GGA-PBEsol run on intermetallic WMo2Co (space group #166) finished: unit-cell volume (hexagonal axes, 12 atoms) = 172.7 Å³
r²SCAN run on intermetallic Hf2CoPd (space group #12) finished: volume of the unit cell (16 atoms) = 272.6 Å³
r²SCAN run on Mg3La4Ge (space group P4/mmm) finished: unit cell volume (8 atoms) = 240.7 Å³
WC run on gold bismuth sulfide AuBiS2 (space group #166) finished: unit cell volume (hexagonal axes, 12 atoms) = 344.2 Å³
HSE run on intermetallic RuZn6 (space group #225) finished: cell volume V (Z = 4) = 428.7 Å³
GGA-PBEsol run on ZnMg2SSe2 (space group #44) finished: unit cell volume (Z = 2) = 283.4 Å³, volume per atom = 23.61 Å³
r2SCAN+D3(BJ)-ATM run on HfSi2C3 (space group #156) finished: cell volume V (12 atoms) = 144.5 Å³
PET-MAD-S 1.6 (machine-learned potential) run on intermetallic SrMgPd6 (space group #123) finished: cell volume V (Z = 1) = 134.9 Å³